Computed values

* ZrMnFe (Imma): r²SCAN net magnetization 0.92 T, spin polarisation at the Fermi level -20 %